Computed values

compound & space group & system & theory & remark & surface formation energy [J m⁻²] \\
\hline
Ge1 N1 Ti6 & No. 166 & (0001) facet & r²SCAN & - & 2.20 \\
Cs2 O4 Te1 & No. 62 & (013) facet & r2SCAN+rVV10 & - & 0.32 \\
Nb1 Se2 Ta3 & No. 99 & (001) facet & r2SCAN+rVV10 & - & 0.28 \\
Cu2 Hf1 In1 & No. 225 & (111) facet, outermost layer a half-occupied layer of In, subsurface Cu & r²SCAN & - & 1.66 \\
Al1 Ba2 S4 & No. 2 & (001) facet, outermost layer Ba, subsurface S & r2SCAN+rVV10 & - & 0.66 \\
Ge2 Pt1 Zr2 & No. 127 & (100) facet, 9.8 Å film & HSE06 & doubtful: it includes the strain energy of another functional's geometry & 1.75 \\
Mo1 Si1 Ti2 & No. 40 & (120) facet & r²SCAN & - & 2.14 \\
Cu2 K4 S1 Te2 & No. 121 & (103) facet & r²SCAN & perhaps lowered by a distortion & 0.16 \\
Cr2 Zr1 & No. 141 & (310) facet & r²SCAN & - & 2.07 \\
Fe2 O5 & No. 97 & (211) facet & r2SCAN+U & may be polar & 0.67 \\
Hg1 S2 Zn1 & No. 31 & (110) facet, 10.6 Å film & PET-MAD-S 1.6 (machine-learned potential) & - & 0.55 \\
As2 Cu1 Pt1 Sr1 & No. 129 & (100) facet, 6.5 Å film & r2SCAN+SOC & doubtful: it includes the strain energy of another functional's geometry & 0.87 \\
Bi1 Nd3 O6 & No. 206 & (110) facet & r²SCAN & - & 0.93 \\
Sc1 Te1 & No. 194 & (10$\bar{1}$1) facet & r²SCAN & - & 0.65 \\
Cu4 Hf3 Si2 & No. 189 & (21$\bar{3}$1) facet & r²SCAN & - & 2.21 \\
K2Y4Cu4Se9 & C2/m & (20-1) surface, ending in K over half a plane of Se, Se, Cu and YCu & r²SCAN & - & 0.42 \\
Ca4 Ge3 Th1 & No. 162 & (0001) facet & r²SCAN & - & 0.69 \\
Ag1 Se2 Y1 & No. 113 & (001) facet, 12.8 Å film & r²SCAN & - & 0.50 \\
SnGe2Si & I-42d & (100) surface & GGA-PBEsol & - & 0.98 \\
Al4 B16 Mg3 Sc1 & No. 191 & (11$\bar{2}$2) facet & r²SCAN & - & 2.18 \\
Ca2Pd3Zn & R-3m & (21-31) surface & r²SCAN & - & 1.12 \\
Mg1 N1 Zr3 & No. 221 & (110) facet & r²SCAN & - & 2.05 \\
Bi2 In3 Li3 & No. 166 & (10$\bar{1}$4) facet & r²SCAN & - & 0.44 \\
Al3 Hf2 Ru1 & No. 194 & (21$\bar{3}$0) facet & GGA-PBEsol & - & 2.05 \\
Ga2 Se1 Si1 & No. 122 & (110) facet & r2SCAN+rVV10 & - & 0.84 \\
As2 Rb6 S4 Se3 Te1 & No. 8 & (310) facet & r²SCAN & - & 0.21 \\
Ba3AlF9 & Pnma & (013) surface & r²SCAN & - & 0.55 \\
Fe4 Hf1 Ta1 & No. 164 & (20$\bar{2}$1) facet & r2SCAN+rVV10 & - & 3.04 \\
Sb1 Se1 Te1 & No. 12 & (100) facet, 12.5 Å film & r²SCAN & - & 0.23 \\
Ca7(CN2)3F8 & C2/m & (31-1) surface & r²SCAN & - & 0.51 \\
In1 Te1 & No. 194 & (11$\bar{2}$4) facet & r2SCAN+rVV10 & - & 0.48 \\
Mg1 O1 Zr3 & No. 221 & (221) facet & r²SCAN & - & 1.64 \\